First-principles data

niobium(V) oxide (001) surface (C2/m) by r2SCAN meta-GGA -> surface energy σ 0.01 J/m2
WReC2 (P63/mmc), (10-10) surface by r2SCAN meta-GGA -> surface energy σ 3.17 J/m2
PtIn (C2/m), (110) surface by r2SCAN meta-GGA -> surface energy σ 1.14 J/m2
Ba4Ta6O19 (100) surface (I23) by r2SCAN meta-GGA -> surface energy σ 1.01 J/m2
half-Heusler MgNiBi (331) surface, no spin by r2SCAN meta-GGA -> surface energy σ 0.95 J/m2
Hf2Zr3Rh3 (Immm), (010) surface, 11.7 Å film by SevenNet-0 (machine-learned potential) -> surface energy σ 1.32 J/m2
Hf3NbC4 (0001) surface (R-3m), a half layer of Nb termination above C by r2SCAN meta-GGA -> surface energy σ 3.97 J/m2
BiAuTe (101) surface (C2/m) by r²SCAN+rVV10 -> surface energy σ 0.29 J/m2
Ba4Cu (0001) surface (P63/mmc) by r²SCAN+rVV10 -> surface energy σ 0.35 J/m2
ScNiB4 (100) surface (Pbam), B termination above ScNiB2 by r2SCAN meta-GGA -> surface energy σ 3.04 J/m2
Li2Ga2Nb2O9 (01-12) surface (P-3c1) by r2SCAN meta-GGA -> surface energy σ 1.05 J/m2
YCu2Si2 (102) surface (I4/mmm) by r2SCAN meta-GGA -> surface energy σ 1.59 J/m2
RuAl2 (Fddd), (001) surface by r2SCAN meta-GGA -> surface energy σ 2.07 J/m2
orthorhombic LaTiO3 (Pnma), (100) surface, ending in 2 O over La by r2SCAN meta-GGA -> surface energy σ 1.22 J/m2
Al5P3As2 (010) surface (Cm), 7.8 Å film by PET-OMat-S (machine-learned potential) -> surface energy σ 0.80 J/m2
Er2Fe2Si2C (C2/m), (100) surface, ending in half a plane of C over Er by r2SCAN meta-GGA -> surface energy σ 2.24 J/m2
Sr2Rh5B4 (Fmmm), (111) surface, ending in half a plane of Rh over Sr by r2SCAN meta-GGA -> surface energy σ 1.69 J/m2
MgTi4O8 (111) surface (F-43m) by r2SCAN meta-GGA -> surface energy σ 0.96 J/m2
Ba(NO3)Cl (001) surface (Pnma), Cl termination above Ba by r2SCAN meta-GGA -> surface energy σ 0.39 J/m2
CeRuSn (C2/m), (001) surface, 9.6 Å film by SevenNet-l3i5 (machine-learned potential) -> surface energy σ 0.90 J/m2
Zr3Ru2OsB3 (P2/m), (10-1) surface by r2SCAN meta-GGA -> surface energy σ 3.11 J/m2
rock-salt TmAs (Fm-3m), (110) surface, ending in half a plane of TmAs over TmAs by r2SCAN meta-GGA -> surface energy σ 1.22 J/m2
pyrochlore Tl2Ge2O7 (111) surface by r2SCAN meta-GGA (remark: may be polar) -> surface energy σ 1.22 J/m2
TiNbC2 (110) surface (P4/mmm), 8.8 Å film by optB88-vdW (remark: doubtful: it includes the strain energy of another functional's geometry) -> surface energy σ 1.70 J/m2